amorphous Si25.9Ca15.2O43N15.9 / r2SCAN with HSE06's shift (remark: a learned potential made the glass) / calculated band gap energy by the Tauc method 5.37 eV / optical constant n at 633 nm 1.747
ordered PtS0.5Se1.5 (space group Cm, #8), at 6 GPa / r2SCAN+D3(BJ) (remark: without LO-TO splitting) / highest-frequency Γ mode without LO–TO splitting 326 cm⁻¹
AgPuMo2O8 (space group I-4) / r²SCAN / magnetization M 0.42 μB per atom
CuAlSiSe4 (space group I-4) / r²SCAN / ω_LO,max 436 cm⁻¹